Simulation summary

formula & space group & case & functional & remark & result \\
\hline
Ga$_2$AlBP$_4$ & P3m1 & +3% biaxial strain in the (10-10) plane, other dimensions held & HSE06 & - & avg. NN distance r$_{NN}$ 2.244 angstrom; shortest B–neighbor distance in the first coordination shell 2.025 angstrom; maximum first-shell B–neighbour separation r$_{max}$ 2.284 angstrom \\
ordered MoS$_{1.5}$Te$_{0.5}$ & P2/m & isolated sheet, 2 layers & HSE06+D3 & - & avg. NN distance r$_{NN}$ 2.431 angstrom; thickness t measured between outermost atomic centres 10.01 angstrom; mean interlayer distance 6.307 angstrom \\
CaVNO$_2$ & I4/mcm & on the lattice of CaTaNO2 & r2SCAN & - & avg. NN distance r$_{NN}$ 2.104 angstrom; average of the 6 shortest interatomic distances from the V site 1.992 angstrom \\
C$_{22}$H$_{12}$S$_2$ & P2$_1$ & +3% shear strain between [010] and [100] & rVV10 & - & avg. NN distance r$_{NN}$ 1.213 angstrom; shortest H–neighbor distance in the first coordination shell 1.089 angstrom; maximum first-shell H–neighbour separation r$_{max}$ 1.092 angstrom \\
KAgInCl6 & C2 & (100) surface, 3.5 Å film & r2SCAN & - & avg. NN distance r$_{NN}$ 2.449 angstrom; slab thickness between the outermost nuclei 2.606 angstrom; shortest nearest-neighbor distance 2.365 angstrom \\
NpRh2Ge2 & I4/mmm & (100) surface, 6.1 Å film & PBEsol & - & avg. NN distance r$_{NN}$ 2.529 angstrom; slab thickness between the outermost nuclei 4.276 angstrom; shortest nearest-neighbor distance 2.369 angstrom \\
SnTeSe & P3m1 & 1 + 1 superlattice & rev-vdW-DF2 & doubtful & avg. NN distance r$_{NN}$ 2.901 angstrom; lattice parameter a 4.124 angstrom; unit-cell parameter c 5.716 angstrom; average distance from Se to its 3 nearest neighbors 2.861 angstrom \\
CdHg2S2Se & R3m & -2.25% biaxial strain in the (0001) plane, other dimensions held & r2SCAN & - & avg. NN distance r$_{NN}$ 2.539 angstrom; shortest S–neighbor distance in the first coordination shell 2.514 angstrom; maximum first-shell S–neighbour separation r$_{max}$ 2.546 angstrom \\